Calculations on RhAu4 (space group I4/m) with DFT (r2SCAN) yield an energy above the convex hull of 95 meV/atom, a cohesive energy (E_coh) of 3.73 eV atom⁻¹, a DOS at EF of 0.46 per eV per atom, an unenhanced Sommerfeld coefficient γ of 5.40 mJ/(mol K²), a density ρ of 17.68 g/cm³ and a formation enthalpy with spin-orbit coupling of 0.079 eV atom⁻¹.
Calculations on tetragonal CaSn3 (space group #99) with DFT (r2SCAN) yield an energy above the convex hull of 49 meV/atom, a cohesive energy (E_coh) of 3.33 eV atom⁻¹, a DOS at EF of 0.22 per eV per atom, an unenhanced Sommerfeld coefficient γ of 2.08 mJ/(mol K²), a density ρ of 6.11 g/cm³ and a formation enthalpy with spin-orbit coupling of -0.360 eV atom⁻¹. In experiments on CaSn3 (Pm-3m), the density is 5.989 g/cm³ (298 K) and the formation enthalpy is -43 kcal/mol (298 K).
With DFT (r2SCAN), we obtain for rhombohedral Al4C3 a CV at 50 K of 4.2 J/(mol K), a CV at 100 K of 28.7 J/(mol K), a CV at 200 K of 80.5 J/(mol K), a CV at 298 K of 114.1 J/(mol K), a CV at 600 K of 154.7 J/(mol K) and a CV at 1000 K of 166.6 J/(mol K). Experiment gives it a heat capacity of 27.91 cal/(mol K) (298 K).
Calculations on orthorhombic Bi2MgO5 (space group #63) with DFT (r2SCAN) yield an energy above the convex hull of 135 meV/atom, a cohesive energy (E_coh) of 4.00 eV atom⁻¹, a DOS at EF of 0.28 per eV per atom, an unenhanced Sommerfeld coefficient γ of 5.36 mJ/(mol K²), a density ρ of 7.02 g/cm³ and a formation enthalpy with spin-orbit coupling of -1.318 eV atom⁻¹.
Calculations on tetragonal Sc2Pt2BiSb (space group #115) with DFT (r2SCAN) yield a coefficient of linear expansion at 300 K averaged over the three principal axes of 9.076 ×10⁻⁶ K⁻¹, a mode-averaged Grüneisen parameter at T = 300 K of 1.779, a Cp at 300 K of 144.54 J/(mol K) and a third-law entropy at 298.15 K of 218.52 J/(mol K).
With DFT (r2SCAN), we obtain for monoclinic Y6C3S (space group #11) an energy above the convex hull of 86 meV/atom, a cohesive energy (E_coh) of 5.83 eV atom⁻¹, a DOS at EF of 0.35 per eV per atom, an unenhanced Sommerfeld coefficient γ of 8.2 mJ/(mol K²) and a density ρ of 4.71 g/cm³.
With DFT (r2SCAN), we obtain for tetragonal Ti4MoRh3 (space group #139) an energy above the convex hull of 0.0 meV/atom, a cohesive energy (E_coh) of 5.82 eV atom⁻¹, a DOS at EF of 0.55 per eV per atom, an unenhanced Sommerfeld coefficient γ of 10.48 mJ/(mol K²) and a density ρ of 8.34 g/cm³.
Calculations on orthorhombic YGa (space group #63) with DFT (r2SCAN) yield an energy above the convex hull of 0.0 meV/atom, a cohesive energy (E_coh) of 4.24 eV atom⁻¹, a DOS at EF of 0.53 per eV per atom, an unenhanced Sommerfeld coefficient γ of 2.52 mJ/(mol K²) and a density ρ of 5.51 g/cm³.